Simulation summary

monoclinic Bi₄V₂O₁₁ (Cm, #8) by DFT-r2SCAN → Psp 69.1 μC/cm2, upper-bound estimate of the polarization reversal barrier Eb 52.8 meV atom⁻¹, polar well depth ΔE per atom (upper bound) 52.8 meV atom⁻¹, ideal polarisation reversal field (upper limit) 13.4 MV/cm, nonpolar reference energy per atom above the polar state 52.8 meV atom⁻¹
tetragonal Nb₃In (P4/mmm, #123) by HISS → computed band gap Eg 0.00 eV [experimental value: Nb3In (Pm-3n): band gap = 0 eV (a metal, no gap)]
tetragonal TiRh₅As (P4/mmm, #123) by DFT-r2SCAN → ρλ product along the least favorable axis 13.0 ×10⁻¹⁶ Ω m²
W2S3Se (Pc), sheet, 2 layers by rVV10 → cleaving energy 0.49 J/m^2
double perovskite Ba₂InNbO₆, p-type carriers by r2SCAN with spin–orbit coupling → Seebeck coefficient α for a doping density of 1e+18/cm³ at 900 K 865 μV K⁻¹, Seebeck coefficient α for a doping density of 1e+19/cm³ at 900 K 666 μV K⁻¹, Seebeck coefficient α for a doping density of 1e+20/cm³ at 900 K 468 μV K⁻¹, Seebeck coefficient α for a doping density of 1e+21/cm³ at 900 K 271 μV K⁻¹
triclinic C₆H₄CuN₅ (P1̄, #2), n-type conduction by r2SCAN with spin–orbit coupling (remark: The electrons are so heavy that they may hop rather than move in bands, which the calculation assumes) → Seebeck coefficient α for a doping density of 1e+18/cm³ at 900 K -803 μV K⁻¹, Seebeck coefficient α for a doping density of 1e+19/cm³ at 900 K -605 μV K⁻¹, Seebeck coefficient α for a doping density of 1e+20/cm³ at 900 K -407 μV K⁻¹, Seebeck coefficient α for a doping density of 1e+21/cm³ at 900 K -209 μV K⁻¹
cubic TiV₂O₄ (Fd3̄m, #227) by DFT-HSE06 → computed smallest direct band-gap energy Eg,dir 2.15 eV
tetragonal Pd₇CuP₂ (I4/mmm, #139) by DFT-r2SCAN → free-carrier plasma energy without interband screening 4.55 eV, lowest principal unscreened plasma frequency 4.38 eV, LSPR quality factor −ε′/ε″ (λ = 633 nm) 0.19, fraction of incident sunlight absorbed by an opaque specimen 38 %, visible light transmittance of a 10 nm film 30 %, width of the energy range where the principal components of Re ε differ in sign 0.00 eV
tetragonal Tl₂CuCdCl₆ (I4/m, #87) by r2SCAN+U+rVV10 → energy above the hull (EAH) 30 meV atom⁻¹, density 5.33 g cm⁻³, ΔEf with SOC -1.054 eV per atom
tetragonal Mg₃₀ZnFeO₃₂ (P4/mmm, #123) by r2SCAN+U → onset of opposite-spin states below the top of the valence band 0.79 eV, opposite-spin conduction band edge above the CBM 0.05 eV
orthorhombic Ac₃SiSe₂ (Immm, #71) by r2SCAN+rVV10 → mean atoms-in-molecules (AIM) basin volume for Ac 27.7 Å^3, mean atoms-in-molecules (AIM) basin volume for Si 39.8 Å^3, mean atoms-in-molecules (AIM) basin volume for Se 36.1 Å^3
monoclinic C₁₀H₈N₆O₄Tl₂ (P2₁/c, #14) by r2SCAN+rVV10 → elastic stiffness C44 11.2 GPa, elastic stiffness C55 14.0 GPa, elastic stiffness C66 10.5 GPa, elastic stiffness C15 -6.2 GPa, elastic stiffness C25 -4.3 GPa, elastic stiffness C35 -14.4 GPa
orthorhombic Sc₄AuGeC (Cmcm, #63) by DFT-r2SCAN → density of states at the Fermi energy including spin-orbit interaction 0.47 per eV per atom
FeRu2Pd (P-6m2) by DFT-r2SCAN → atomic volume 13.5 Å³ per atom
tetragonal Pd₆Si (P4/mmm, #123) by WC → electronic density of states near the Fermi level (within about 0.2 eV) 0.612 states/eV per atom
cubic NaBiTe₂ (Fd3̄m, #227) by DFT-HSE06 → computed smallest direct band-gap energy Eg,dir 1.99 eV
Zr2CuAs4 (P-4m2), neutral Zr-on-Cu antisite, 28-atom cell, from the pure elements by r2SCAN+rVV10+SOC (remark: doubtful: it includes the strain energy of another functional's geometry) → E_f 0.51 eV
Tutton salt Tl₂Ni(SeO₄)₂·6H₂O by r2SCAN+U → Tl-site Vzz -3.81 ×10²¹ V/m², η of the EFG at Tl 0.80, Ni-site Vzz -2.53 ×10²¹ V/m², η of the EFG at Ni 0.30, magnitude of the Ni quadrupole coupling constant 9.89 MHz, frequency of the uppermost Ni NQR line 5.02 MHz
triclinic Cs₃NiCl₅ (P1̄, #2) by DFT-HSE06 → maximum absolute local magnetic moment on Ni (atomic-sphere integration) 1.69 μB
triclinic Y₃BiO₇ (P1̄, #2), missing O atom (v_O), site 2i at 0.45 0.36 0.66, in equilibrium with the phases into which the crystal would decompose by r2SCAN with HSE06 band edges (remark: further charges may be stable) → E_form (EF at midgap) 0.64 eV
langasite-type Sr₃Ga₃NbSi₂O₁₄ by DFT-r2SCAN → atomic volume 13.2 Å³ per atom
chalcopyrite ZnSiP2 (I-42d) by vdW-DF2 → elastic stiffness constant C33 117 GPa, elastic stiffness constant C44 65.9 GPa, elastic stiffness constant C66 62.3 GPa
FeCoGe4 (Cmmm) by DFT-r2SCAN → optical reflectivity R at 450 nm 50 %, optical reflectivity R at 550 nm 47 %, optical reflectivity R at 633 nm 45 %, optical reflectivity R at 650 nm 45 %
tetragonal CaAgZn₂F₈ (I4̄m2, #119) by DFT-r2SCAN → effective mass of electrons 11.00 m_0
triclinic C₃₄H₄₂Cl₂N₂ (P1̄, #2) by r2SCAN+rVV10 → E_f -0.10 eV per atom
LiBr, neutral Br vacancy, rock-salt, charge 0, unpaired electrons: 1 by DFT-HSE06 (remark: this method missed its lab check) → formation energy relative to ½ Br₂(g) 4.30 eV
triclinic Na₆Zn(SO₄)₄·2H₂O (P1̄, #2) by DFT-r2SCAN → electron effective mass for density of states calculations 0.53 m_0, Nc at 300 K 9.6e+18 per cm³, ΔE to next CB 1.72 eV, hole effective mass 10 m_0, hole DOS effective mass 11 m_0, effective density of states for holes at T = 300 K 9.3e+20 per cm³
orthorhombic GaAl₂As₃ (Immm, #71) by SG4 → E_f -0.16 eV per atom
monoclinic SrAl₄O₇ (C2/c, #15), n-type conduction by r2SCAN with spin–orbit coupling → Seebeck coefficient α for a doping density of 1e+18/cm³ at 600 K -477 μV K⁻¹, Seebeck coefficient α for a doping density of 1e+19/cm³ at 600 K -282 μV K⁻¹, Seebeck coefficient α for a doping density of 1e+20/cm³ at 600 K -112 μV K⁻¹
monoclinic ordered CuGaSe₀.₅S₁.₅ (C2, #5), S(2p3/2) photoemission peak by DFT-HSE06 → binding energy below the valence band edge 161.53 eV
orthorhombic Pt₅Zn (Cmmm, #65) by DFT-r2SCAN → modulus of rigidity (G) 74.9 GPa, elastic modulus (E) 204 GPa, ν 0.36, density 19.3 g cm⁻³, K 248 GPa, elastic anisotropy (universal index) 0.43
tetragonal CaYMo₂O₈ (I4̄, #82) by r2SCAN+U → energy above the hull (EAH) 28 meV atom⁻¹, density 4.92 g cm⁻³